First-principles data

compound; space group; system; experiment; method; remark; enthalpy of formation [eV/atom]
monoclinic BaLa3Au4; Pm; -; -; DFT-r2SCAN; -; -0.84
tetragonal ZnGa8Al5; I-4; -; -; DFT-r2SCAN; -; 0.12
monoclinic Co3Ir2; C2/m; -; -; DFT-r2SCAN; -; 0.07
orthorhombic Co2Pt3Ga; Immm; -; -; DFT-r2SCAN; -; -0.35
AlTe; Fmm2; -; -; r2SCAN+rVV10; -; -0.44
TiNb14V; P4/mmm; -; -; DFT-r2SCAN; -; 0.02
tetragonal CuGa3As2Se2; P-4m2; -; -; DFT-r2SCAN; -; -0.51
trigonal Mg2Pd3Sn; P-3m1; -; -; PBEsol+SOC; -; -0.71
hexagonal Sc4AlC2Pb; P-6m2; -; -; LAK; doubtful: it includes the strain energy of another functional's geometry; -0.57
ZrPd2Ga; Fm-3m; -; -; DFT-PBEsol; -; -0.75
Sc4PtPd2Zn; R-3m; -; -; DFT-HSE06; -; -0.99
monoclinic ScNbO4; C2/c; -; -; BLYP; doubtful: it includes the strain energy of another functional's geometry; -3.21
hexagonal NbSi2; -; -; formation enthalpy = -138.2 kJ/mol; BEEF-vdW; -; -0.54
trigonal Cs3Bi2Br6Cl3; P-3m1; -; -; r2SCAN+rVV10; -; -1.55
NbxNi1−xB (x = 0.5); Cmcm; random mixed crystal; -; DFT-r2SCAN; The cell didn't keep the structure that is given, since its atoms lie 0.28 Å (rms) from their sites, so its values are those of a distorted form; -0.38
cubic ScIr2Pb; Fm-3m; -; -; rMS-RPBEl; -; -0.20